Simulation summary

DD-RSH-CAM predicts that K_Ba in BaGa4O7 in Pmn2_1 (remark: further charges may be stable) has an E(-/0) - E_VBM of 2.47 eV and an E_CBM - E(-/0) of 4.02 eV. r2SCAN with HSE06 band edges gives Cl_O in Zr3SiO8 in I-42m (Wyckoff site 8i, x = 0.2, y = 0.2, z = 0.42) (remark: further charges may be stable) an E(0/+) - E_VBM of 4.87 eV and an E_CBM - E(0/+) of 0.78 eV. r2SCAN with HSE06 band edges gives Cl_O in MgZn2O3 in Imm2 (Wyckoff position 4d (0, 0.17, 0.75)) (remark: further charges may be stable) an E(0/+) - E_VBM of 3.14 eV and an E_CBM - E(0/+) of 0.06 eV. r2SCAN with HSE06 band edges gives Ru_i in 4H-silicon carbide in P6_3mc an E(2-/-) - E_VBM of 2.60 eV and an E_CBM - E(2-/-) of 0.55 eV. r2SCAN with HSE06 band edges predicts that V_Ti in orthorhombic calcium titanium oxide in Pnma (remark: By its imaginary polar vibration the perfect crystal would distort at 0 K, and these numbers are for the undistorted form) has an E(+/2+) - E_VBM of 1.24 eV, an E_CBM - E(+/2+) of 2.69 eV, an E(0/+) - E_VBM of 1.28 eV, an E_CBM - E(0/+) of 2.64 eV, an E(4-/0) - E_VBM of 1.47 eV and an E_CBM - E(4-/0) of 2.46 eV. r2SCAN with HSE06 band edges gives N_O in strontium yttrium oxide in Fd-3m an E(-/0) - E_VBM of 2.27 eV and an E_CBM - E(-/0) of 3.01 eV. r2SCAN+rVV10 with HSE06 band edges gives As on In's site in zinc-blende InAs in F-43m (remark: further charges may be stable) an E(+/2+) - E_VBM of 0.15 eV and an E_CBM - E(+/2+) of 0.27 eV. r2SCAN with HSE06 band edges gives N_S in La3CuGeS7 in P6_3 (direct coordinates 0.11 0.59 0.73, Wyckoff symbol 6c) (remark: further charges may be stable) an E(-/0) - E_VBM of 0.61 eV and an E_CBM - E(-/0) of 2.09 eV. r2SCAN with HSE06 band edges gives I_Te in Sr2TeF2 in I4/mmm (remark: further charges may be stable) an E(0/+) - E_VBM of 2.97 eV and an E_CBM - E(0/+) of 0.15 eV. HSE06 gives the Sc_Hf-Sr_Hf associate in ordered Hf0.5Zr0.5O2 in Pc (ordered alloy) (remark: the host may rearrange around Sc_Hf–Sr_Hf(+2); the host may rearrange around Sc_Hf–Sr_Hf(+1)) an E(+/2+) - E_VBM of 0.40 eV and an E_CBM - E(+/2+) of 5.18 eV. HSE06 predicts that As_S in LiAg2PS4 in I-42m has an E(0/+) - E_VBM of 0.24 eV, an E_CBM - E(0/+) of 2.53 eV, an E(-/0) - E_VBM of 1.44 eV and an E_CBM - E(-/0) of 1.33 eV. r2SCAN with HSE06 band edges gives V_N in Al11O15N in P1 (remark: further charges may be stable) an E(2+/3+) - E_VBM of 1.70 eV, an E_CBM - E(2+/3+) of 4.25 eV, an E(+/2+) - E_VBM of 1.72 eV, an E_CBM - E(+/2+) of 4.24 eV, an E(0/+) - E_VBM of 5.30 eV and an E_CBM - E(0/+) of 0.66 eV. HSE06 gives H_i in Al2BiSb in I-42d an E(-/+) - E_VBM of 0.44 eV and an E_CBM - E(-/+) of 0.83 eV. r2SCAN with HSE06 band edges predicts that La_Hg in Cu2HgGeSeS3 in Cm has an E(0/+) - E_VBM of 0.94 eV and an E_CBM - E(0/+) of 0.01 eV. DD-RSH-CAM gives Pr on Ba's site in BaNiO2 in Cmcm (remark: 4f levels left out) an E(0/+) - E_VBM of 2.06 eV and an E_CBM - E(0/+) of 2.50 eV. PBE0 predicts that the P_Si-Ti_Si associate in beta-silicon nitride has an E(0/+) - E_VBM of 3.22 eV and an E(2-/0) - E_VBM of 4.77 eV.